First-principles data

Within r2SCAN, quasi-harmonic to first order, magnesium thioaluminate (space group I-4, No. 82) is found to have a direction-averaged linear expansion coefficient α_L(300 K) computed with the r2SCAN functional of 6.2 ppm/K, a mean linear CTE (300–1000 K, r2SCAN) of 7.3 ppm/K and a thermodynamic Gruneisen parameter γ_th at T = 300 K from the r2SCAN meta-GGA of 0.52.
Within r2SCAN, quasi-harmonic to first order, Al9Re3Pa2 (space group Cmcm, No. 63) is found to have a direction-averaged linear expansion coefficient α_L(300 K) computed with the r2SCAN functional of 8.1 ppm/K, a mean linear CTE (300–1000 K, r2SCAN) of 8.9 ppm/K, a thermodynamic Gruneisen parameter γ_th at T = 300 K from the r2SCAN meta-GGA of 1.59 and a constant-volume thermal pressure coefficient at 300 K from the r2SCAN functional of 3.47 MPa/K.
Pd3LaS4 (space group Pm-3n, No. 223) was studied in r2SCAN, quasi-harmonic to first order, where its direction-averaged linear expansion coefficient α_L(300 K) computed with the r2SCAN functional equals 8.6 ppm/K, its mean linear CTE (300–1000 K, r2SCAN) equals 9.3 ppm/K, its thermodynamic Gruneisen parameter γ_th at T = 300 K from the r2SCAN meta-GGA equals 1.39 and its constant-volume thermal pressure coefficient at 300 K from the r2SCAN functional equals 2.74 MPa/K.
Within r2SCAN+rVV10, quasi-harmonic to first order, AgNaTe (space group P4/nmm, No. 129) is found to have a direction-averaged linear expansion coefficient α_L(300 K) computed with the r2SCAN functional of 32.3 ppm/K, an average Grüneisen parameter at 300 K from dispersion-corrected r2SCAN of 2.02 and a constant-volume thermal pressure coefficient at 300 K from the r2SCAN functional of 3.25 MPa/K.